We ran PBEsol on MoAu$_{8}$ (space group I4/mmm) and found that its conventional cell volume is 304.6 Å³ and its number of formula units Z is 2. We ran r2SCAN+rVV10 on La$_{2}$Os$_{2}$I (space group R$\bar{3}$m) and found that its conventional cell volume (hexagonal axes, 15 atoms) is 427.3 Å³ and its volume per atom is 28.49 Å³. We ran PBE on RbNbO3 (space group P4mm) and found that its conventional cell volume is 84.60 Å³ and its number of atoms in the cell is 5. We ran PET-MAD-S 1.6 (machine-learned potential) on CdZnS$_{2}$ (space group R3m) and found that its conventional cell volume (hexagonal axes) is 268.4 Å³ and its number of atoms in the cell is 12. When FeRu$_{5}$B$_{12}$ (space group Pmm2) is calculated with r2SCAN, the conventional cell volume (18 atoms) is 158.0 Å³. When Mn$_{2}$TiO$_{6}$ (space group P4$_{2}$/mnm) is calculated with r2SCAN+U, the conventional cell volume is 173.9 Å³ and the number of formula units Z is 2. We ran HSE06+D3 on InGaSSe (space group P3m1) and found that its conventional cell volume is 103.4 Å³, its number of formula units Z is 1 and its volume per atom is 25.85 Å³. We ran r2SCAN+D3(BJ) on Hf$_{4}$ZrS$_{10}$ (space group C2/m) and found that its conventional cell volume is 668.6 Å³ and its number of formula units Z is 2. We ran PBE on CuZnTeI (space group P3m1) and found that its conventional cell volume is 116.4 Å³ and its number of atoms in the cell is 4. When tetragonal gamma-lithium aluminum oxide is calculated with r2SCAN+D3(BJ)-ATM, the conventional cell volume is 164.6 Å³, the number of atoms in the cell is 16 and the volume per atom is 10.29 Å³. We ran PET-OMat-S (machine-learned potential) on Na$_{2}$Rh (space group Fm$\bar{3}$m) and found that its conventional cell volume is 322.6 Å³ and its number of formula units Z is 4. We ran r2SCAN on HfTi$_{6}$N$_{7}$ (space group R$\bar{3}$) and found that its conventional cell volume (hexagonal axes, Z = 3) is 413.3 Å³. When NaScBi$_{2}$O$_{6}$ (space group R3) is calculated with MACE-MPA-0 (machine-learned potential), the conventional cell volume (hexagonal axes) is 436.3 Å³ and the number of atoms in the cell is 30. When B20 ruthenium monosilicide is calculated with PBEsol, the conventional cell volume is 103.0 Å³ and the number of formula units Z is 4. When WMo$_{3}$ (space group Immm) is calculated with mBEEF, the conventional cell volume (8 atoms) is 123.1 Å³. We ran r2SCAN+rVV10 on Ca$_{2}$BiI (space group R$\bar{3}$m) and found that its conventional cell volume (hexagonal axes) is 421.2 Å³, its number of atoms in the cell is 12 and its volume per atom is 35.10 Å³. When CdSiPSb (space group R3m) is calculated with PBEsol, the conventional cell volume (hexagonal axes) is 302.2 Å³ and the number of formula units Z is 3. We ran optB88-vdW on Heusler Mn$_{2}$VAl (space group Fm$\bar{3}$m) and found that its conventional cell volume (16 atoms) is 194.6 Å³. When HfTi3O8 (space group Cm) is calculated with MACE-MPA-0+D3(BJ) (machine-learned potential), the conventional cell volume is 305.3 Å³ and the number of atoms in the cell is 24. We ran GAM on SiGe2 (space group C2221) and found that its conventional cell volume is 504.7 Å³, its number of atoms in the cell is 24 and its volume per atom is 21.03 Å³. We ran HSE06 on Mg$_{3}$WN$_{4}$ (space group I$\bar{4}$2m) and found that its conventional cell volume is 206.2 Å³ and its number of atoms in the cell is 16. When C$_{12}$H$_{16}$Cl$_{3}$N$_{8}$Rh (space group P$\bar{1}$) is calculated with r2SCAN+rVV10, the conventional cell volume is 852.8 Å³, the number of formula units Z is 2 and the volume per atom is 10.66 Å³. When BaMoF$_{6}$ (space group R$\bar{3}$m) is calculated with r2SCAN+D3(BJ)-ATM, the conventional cell volume (hexagonal axes, Z = 3) is 355.5 Å³. When Li$_{4}$MnO$_{2}$F$_{3}$ (space group C2/m) is calculated with r2SCAN, the conventional cell volume (Z = 2) is 170.0 Å³. When TaMoB$_{2}$ (space group C2) is calculated with MS0, the conventional cell volume is 85.25 Å³, the number of formula units Z is 2 and the volume per atom is 10.66 Å³. We ran r2SCAN on AgIn$_{4}$Sn (space group Fddd) and found that its conventional cell volume (Z = 8) is 1199 Å³. When KPF$_{6}$ (potassium hexafluorophosphate) (space group R$\bar{3}$) is calculated with HSE06, the conventional cell volume (hexagonal axes) is 400.3 Å³, the number of atoms in the cell is 24 and the volume per atom is 16.68 Å³. When Hg$_{4}$Se$_{3}$S (space group P$\bar{4}$3m) is calculated with PBE+D3(BJ), the conventional cell volume is 230.6 Å³, the number of formula units Z is 1 and the volume per atom is 28.83 Å³. We ran HSE06 on Rb$_{3}$Na$_{2}$I$_{5}$ (space group Immm) and found that its conventional cell volume is 851.3 Å³ and its number of formula units Z is 2. We ran SevenNet-l3i5 (machine-learned potential) on Ag$_{3}$HfH$_{7}$ (space group Fmm2) (remark: doubtful: it relaxed to a cell whose proportions differ from the given one's by over 8%) and found that its conventional cell volume is 443.9 Å³ and its number of atoms in the cell is 44. We ran PBEsol+D3 on CsRb$_{2}$Br$_{3}$F$_{6}$ (space group C2/m) and found that its conventional cell volume (24 atoms) is 654.6 Å³. When TaTiC$_{2}$ (space group P4/mmm) is calculated with PBEsol, the conventional cell volume (4 atoms) is 41.93 Å³.